First-principles data

When rock-salt strontium oxide is calculated with PET-OMat-S (machine-learned potential), the volume of the unit cell is 140.9 Å³ and the number of atoms in the cell is 8.

When Th3B2C3 in P2/m is calculated with r²SCAN, the unit cell volume (8 atoms) is 129.5 Å³.

When Rb3TlCl4 in I4/mmm is calculated with r2SCAN+SOC, the unit cell volume (16 atoms) is 564.1 Å³.

We ran PBEsol on MgLaMn2Al in I-4m2 and found that its volume of the unit cell (10 atoms) is 187.9 Å³ and its volume per atom is 18.79 Å³.